First-principles data

- CrMn2Co (space group Fm-3m, #225): r²SCAN total spin moment per formula unit 11.18 μB
- monoclinic GeAs (space group C2/m): r²SCAN+rVV10 total spin moment per formula unit 0.00 μB